Simulation summary

Task: estimate the r2SCAN result for HfRhIn5 (space group P4/mmm).
Answer: formation enthalpy -0.3 eV atom⁻¹

Q: What does PET-MAD-S 1.6 (machine-learned potential) give for Al6SbAsTe4 (space group C2/m)?
A: The formation enthalpy is -0.3 eV atom⁻¹.